{"compound": "B2 YP", "method": "MS2", "unit cell volume (Z = 1) [Å³]": 41.65}
{"compound": "Nb₃B₅", "space_group": "P6̄2m, hexagonal", "method": "r2SCAN", "unit cell volume [Å³]": 81.12, "number of formula units Z": 1}
{"compound": "TaCo", "space_group": "P6̄m2, hexagonal", "method": "EAM (force field)", "unit cell volume [Å³]": 27.85, "number of formula units Z": 1}
{"compound": "rock-salt LaN", "space_group": "Fm-3m", "method": "r2SCAN", "unit cell volume [Å³]": 148.9, "number of formula units Z": 4, "volume per atom [Å³]": 18.62}